Computed values

| crystal | symmetry | method | remark | result | experimental value |
|---|---|---|---|---|---|
| IrPdLi$_4$O$_6$ | No. 5 | DFT (r2SCAN) | - | energy above the convex hull 34 meV atom⁻¹; crystal binding energy relative to isolated atoms 4.37 eV per atom; mass density 6.39 g cm⁻³; spin-orbit-corrected formation energy per atom -1.498 eV per atom | - |
| NpHo$_2$Cs$_2$Se$_6$ | No. 12 | r²SCAN+rVV10 | 4f levels left out | energy above the convex hull 0.0 meV atom⁻¹; mass density 5.78 g cm⁻³; non-4f contribution to the total magnetic moment 0.00 μB per formula unit; spin-orbit-corrected formation energy per atom -1.918 eV per atom | - |
| bronze-phase titania | - | DFT (r2SCAN) | - | energy above the convex hull 0.0 meV atom⁻¹; crystal binding energy relative to isolated atoms 6.78 eV per atom; mass density 3.72 g cm⁻³ | density = 3.73 g/cm³ (TiO2(B), monoclinic); TiO2 (phase not stated): cohesive energy = 6.47 eV per atom |
| CdPb$_2$Cs$_3$Br$_9$ | No. 164 | r²SCAN+rVV10 | - | energy above the convex hull 27 meV atom⁻¹; crystal binding energy relative to isolated atoms 3.01 eV per atom; mass density 4.79 g cm⁻³; spin-orbit-corrected formation energy per atom -1.429 eV per atom | - |